DFT results

With PET-OMat-S (machine-learned potential), we obtain for In3Ga2AlAs6 in Pmm2 a lowest optical phonon at the zone centre (negative if imaginary) of 41.28 cm⁻¹, a mean lattice thermal conductivity at 300 K of 12.53 W/(m K) and a mean lattice thermal conductivity at 300 K with a single isotope of each element of 12.58 W/(m K).
With r2SCAN+D3(BJ), we obtain for WSeCl4 in P-1, #2 a lowest optical phonon at the zone centre (negative if imaginary) of 38.93 cm⁻¹.
With DFT-PBEsol, we obtain for FePdCu2 in P4mm (-2% uniaxial strain along [100]) a lowest optical phonon at the zone centre (negative if imaginary) of 120.0 cm⁻¹.
Calculations on Nb10CoRh in C2/m (+3% biaxial strain in the (100) plane, other dimensions held) with DFT-r2SCAN yield a lowest optical phonon at the zone centre (negative if imaginary) of -62.29 cm⁻¹.
Calculations on MgCa2F6 in P-31m, #162 with PET-MAD-S 1.6+D3(BJ) (machine-learned potential) yield a lowest optical phonon at the zone centre (negative if imaginary) of -93.19 cm⁻¹.
Calculations on MgSc2Se4 in I-42m, #121 (in the unit cell of MgAl2Se4) with DFT-PBEsol yield a lowest optical phonon at the zone centre (negative if imaginary) of 40.28 cm⁻¹, a mean electronic relative permittivity of 6.670, a long-wavelength refractive index (mean over directions) of 2.583 and a birefringence (extraordinary less ordinary index) of -0.044.
With DFT-HSE06, we obtain for δ-Al3Ni2 (under +2.25% shear between [0001] and [11-20]) a lowest optical phonon at the zone centre (negative if imaginary) of 204.5 cm⁻¹.
Calculations on osbornite (TiN) ((111) biaxial strain, ε_∥ = +2%, ε_⊥ = 0) with MEAM (force field) yield a lowest optical phonon at the zone centre (negative if imaginary) of 510.8 cm⁻¹.
With DFT-HSE06, we obtain for Sn3C5 in P-43m, #215 a lowest optical phonon at the zone centre (negative if imaginary) of 154.6 cm⁻¹.
Calculations on gamma-TiAl in P4/mmm, #123 (ε_[001] = -1%, uniaxial) with DFT-HSE06 yield a lowest optical phonon at the zone centre (negative if imaginary) of 282.1 cm⁻¹.
With DFT-HSE06, we obtain for NiSi2 in Fm-3m (+4.5% shear strain between [110] and [001]) a lowest optical phonon at the zone centre (negative if imaginary) of 290.9 cm⁻¹.
Calculations on ordered Sn0.4Si0.6 in Imm2, #44 (pressure: 3 GPa) with PET-OMAD-S (machine-learned potential) yield a lowest optical phonon at the zone centre (negative if imaginary) of 32.24 cm⁻¹.
With DFT-r2SCAN, we obtain for Ba3TiS4O in R3m, #160 a lowest optical phonon at the zone centre (negative if imaginary) of 29.13 cm⁻¹.
Calculations on CdPt2Si2 in C2/m, #12 (in the unit cell of MgPt2Si2) with DFT-PBEsol yield a lowest optical phonon at the zone centre (negative if imaginary) of 68.76 cm⁻¹.
With CHGNet 0.3.0 (machine-learned potential), we obtain for tetragonal YC2 in I4/mmm, #139 a lowest optical phonon at the zone centre (negative if imaginary) of 143.7 cm⁻¹.
With MACE-MPA-0 (machine-learned potential), we obtain for TiNi4 in I4/m, #87 a lowest optical phonon at the zone centre (negative if imaginary) of 149.6 cm⁻¹.
Calculations on MnCo2AgN in P4/mmm with DFT-HSE06 yield a lowest optical phonon at the zone centre (negative if imaginary) of 148.3 cm⁻¹.
Calculations on CdSiN2 in I-42d, #122 (pressure: 15 GPa) with DFT-PBEsol yield a lowest optical phonon at the zone centre (negative if imaginary) of 128.1 cm⁻¹, a mean electronic relative permittivity of 5.642, a long-wavelength refractive index (mean over directions) of 2.375 and a birefringence (extraordinary less ordinary index) of -0.070.
Calculations on ordered Cd0.2Zn0.8Se0.2Te0.8 in R3m, #160 with PET-OMAD-S+D3(BJ) (machine-learned potential) yield a lowest optical phonon at the zone centre (negative if imaginary) of 24.55 cm⁻¹, a mean lattice thermal conductivity at 300 K of 3.369 W/(m K), a lattice thermal conductivity across the c axis at 300 K of 3.892 W/(m K), a lattice thermal conductivity along the c axis at 300 K of 2.322 W/(m K) and a mean lattice thermal conductivity at 300 K with a single isotope of each element of 3.436 W/(m K).
Calculations on Sc4C3 in I-43d with SevenNet-l3i5 (machine-learned potential) yield a lowest optical phonon at the zone centre (negative if imaginary) of 174.6 cm⁻¹.
Calculations on ScHfZr3 in Cm, #8 (+2.4% biaxial strain parallel to (001)) with DFT-PBEsol yield a lowest optical phonon at the zone centre (negative if imaginary) of 88.38 cm⁻¹.
Calculations on Mn4IrRhSi2 in P-4m2 with PET-OMat-S (machine-learned potential) yield a lowest optical phonon at the zone centre (negative if imaginary) of 114.7 cm⁻¹.
Calculations on MgVO3 in Cmcm, #63 (-0.8% biaxial strain parallel to (100)) with DFT-HSE06 yield a lowest optical phonon at the zone centre (negative if imaginary) of 94.27 cm⁻¹.
With DFT-r2SCAN, we obtain for ordered Rb0.5K0.5Br in Fm-3m, #225 (in the unit cell of RbKCl2) a lowest optical phonon at the zone centre (negative if imaginary) of 113.0 cm⁻¹.